Q: What does DFT-PBEsol give for Ta3VC2 (space group P3m1) (remark: without LO-TO splitting)?
A: The highest Γ-point phonon frequency is 679 1/cm.